Computed values

Formula & Space group & Functional & Calculated onset above band gap [eV] & Onset of direct absorption at 10 per μm [eV] & Direct absorption at 589 nm [per μm] & Efficiency of an ideal solar cell 0.5 μm thick by direct absorption [%] \\
\hline
YAuSnS3 & Pnma & r2SCAN shifted to the HSE06 gap & 0.92 & 2.06 & 12 & 10.5 \\
YGaTe3 & Ama2 & r2SCAN+rVV10 shifted to the HSE06 gap & 0.71 & 2.37 & 5.9 & 17.3 \\
BaMg2P2 & Fddd & r2SCAN+rVV10 shifted to the HSE06 gap & 0.23 & 2.67 & 2.0 & 22.4 \\
NaCuBr4 & P2_1/c & r2SCAN+rVV10 shifted to the HSE06 gap & 0.22 & 1.56 & 37 & 25.6 \\
CaCuScTeS2 & Cmcm & r2SCAN shifted to the HSE06 gap & 1.16 & 2.47 & 3.5 & 16.3 \\
EuBeH4 & Pnma & r2SCAN shifted to the HSE06 gap & 0.00 & 1.98 & 22 & 25.2 \\
BeSiSb2 & I-42d & r2SCAN+rVV10 shifted to the HSE06 gap & 1.27 & 2.44 & 0.24 & 6.5 \\
La4CoCl5 & C2/m & r2SCAN+rVV10 shifted to the HSE06 gap & 0.42 & 1.10 & 19 & 10.9 \\
NaAtBr2 & R-3m & r2SCAN shifted to the HSE06 gap with spin–orbit coupling & 0.78 & 3.93 & 0.98 & 15.9 \\
KNaOsBr6 & P-31c & r2SCAN+rVV10 shifted to the HSE06 gap & 0.05 & 1.60 & 6.2 & 19.2 \\
Ni5O8 & R-3m & r2SCAN+U shifted to the HSE06 gap & 0.27 & 2.74 & 0.00 & 14.3 \\
RbYMnTe3 & Cmcm & r2SCAN+rVV10 shifted to the HSE06 gap & 0.26 & 2.66 & 0.00 & 11.9 \\